Calculated properties

Calculations on triclinic Mg6SO3Se2 in P1 (+3% (100) biaxial strain, out-of-plane dimension fixed) with r2SCAN yield a lowest optical-branch frequency at the BZ center (negative for an imaginary mode) of 79.45 cm⁻¹, a direction-averaged optical dielectric constant of 3.970 and a directionally averaged long-wavelength refractive index of 1.993.
With r2SCAN, we obtain for hexagonal Sc2PdAl3 in P63/mmc a volume of 17.4 Å3/atom.